[r2SCAN meta-GGA] Ag₂SnSbSe₄ (space group R-3m): total spin moment per formula unit = 0.00 μB